Computed values

Ca2PtO4 (space group Pbam) was studied in r²SCAN, where its volume of the conventional unit cell equals 175.6 Å³ and its number of atoms in the cell equals 14.
Within r²SCAN+D3(BJ)-ATM, beta-InSe (space group P6₃/mmc) is found to have a volume of the conventional unit cell of 238.9 Å³ and a number of atoms in the cell of 8.